Computed values

Formula  Symmetry  Method  Result
Li2 Se4 Tl2 U1  C2/m, #12  r2SCAN+rVV10 shifted to the HSE06 gap  calculated absorption onset relative to the band gap 0.53 eV; direct optical absorption onset E_onset at 10 μm⁻¹ 3.24 eV; coefficient of direct absorption for 589 nm light 0.00 per μm; ideal solar cell efficiency for a 0.5 μm thick absorber with direct absorption only 7.0 %
PtP2  Pnnm  r2SCAN shifted to the HSE06 gap  calculated absorption onset relative to the band gap 1.18 eV; direct optical absorption onset E_onset at 10 μm⁻¹ 1.98 eV; coefficient of direct absorption for 589 nm light 19 per μm; ideal solar cell efficiency for a 0.5 μm thick absorber with direct absorption only 4.8 %
C10H10Br4Cl2CuN2  C2/c  r2SCAN+rVV10 shifted to the HSE06 gap  calculated absorption onset relative to the band gap 0.02 eV; coefficient of direct absorption for 589 nm light 0.00 per μm; ideal solar cell efficiency for a 0.5 μm thick absorber with direct absorption only 10.6 %
K1 O6 Ru1 Te1  P312, #149  r2SCAN shifted to the HSE06 gap  calculated absorption onset relative to the band gap 0.05 eV; direct optical absorption onset E_onset at 10 μm⁻¹ 2.94 eV; coefficient of direct absorption for 589 nm light 0.00 per μm; ideal solar cell efficiency for a 0.5 μm thick absorber with direct absorption only 12.8 %
Bi2 Mn1 Se4  C2/m, #12  r2SCAN+rVV10 shifted to the HSE06 gap  calculated absorption onset relative to the band gap 0.41 eV; direct optical absorption onset E_onset at 10 μm⁻¹ 2.02 eV; coefficient of direct absorption for 589 nm light 17 per μm; ideal solar cell efficiency for a 0.5 μm thick absorber with direct absorption only 21.1 %
Co1 Na1 O3 Rb1  C2/c, #15  r2SCAN+U shifted to the HSE06 gap  calculated absorption onset relative to the band gap 0.04 eV; direct optical absorption onset E_onset at 10 μm⁻¹ 2.47 eV; coefficient of direct absorption for 589 nm light 0.00 per μm; ideal solar cell efficiency for a 0.5 μm thick absorber with direct absorption only 18.2 %
BiIrBr6  C2  r2SCAN shifted to the HSE06 gap + spin-orbit coupling  calculated absorption onset relative to the band gap 0.12 eV; direct optical absorption onset E_onset at 10 μm⁻¹ 2.54 eV; coefficient of direct absorption for 589 nm light 0.00 per μm; ideal solar cell efficiency for a 0.5 μm thick absorber with direct absorption only 14.1 %
MnSe  Amm2  r2SCAN shifted to the HSE06 gap  calculated absorption onset relative to the band gap 0.40 eV; direct optical absorption onset E_onset at 10 μm⁻¹ 2.97 eV; coefficient of direct absorption for 589 nm light 0.00 per μm; ideal solar cell efficiency for a 0.5 μm thick absorber with direct absorption only 8.1 %
Ir2 Pd1 S4  Pnma, #62  r2SCAN shifted to the HSE06 gap  calculated absorption onset relative to the band gap 0.25 eV; direct optical absorption onset E_onset at 10 μm⁻¹ 1.66 eV; coefficient of direct absorption for 589 nm light 23 per μm; ideal solar cell efficiency for a 0.5 μm thick absorber with direct absorption only 25.2 %
In1 P1 Te4  P-42c, #112  r2SCAN+rVV10 shifted to the HSE06 gap  calculated absorption onset relative to the band gap 0.66 eV; direct optical absorption onset E_onset at 10 μm⁻¹ 2.06 eV; coefficient of direct absorption for 589 nm light 13 per μm; ideal solar cell efficiency for a 0.5 μm thick absorber with direct absorption only 17.8 %
C10H4Br2N4S4  P21/c, #14  r2SCAN+rVV10 shifted to the HSE06 gap  calculated absorption onset relative to the band gap 0.05 eV; direct optical absorption onset E_onset at 10 μm⁻¹ 2.66 eV; coefficient of direct absorption for 589 nm light 2.5 per μm; ideal solar cell efficiency for a 0.5 μm thick absorber with direct absorption only 21.9 %
In1 O4 Sb1  I41md, #109  r2SCAN shifted to the HSE06 gap  calculated absorption onset relative to the band gap 0.54 eV; direct optical absorption onset E_onset at 10 μm⁻¹ 4.32 eV; coefficient of direct absorption for 589 nm light 0.00 per μm; ideal solar cell efficiency for a 0.5 μm thick absorber with direct absorption only 6.2 %